Simulation summary

Q: What does r2SCAN+rVV10 give for CrSe2 in Pa-3?
A: The unit cell volume (12 atoms) is 226.4 Å³ and the volume per atom is 18.87 Å³.

Q: What does r2SCAN+SOC give for Sn$_4$AuAg in #123?
A: The unit cell volume is 152.2 Å³ and the number of atoms in the cell is 6.